Q: What does GGA-PBEsol give for Sn3SiGe4 (Cm)?
A: The conventional cell volume is 426.0 Å³ and the number of formula units Z is 2.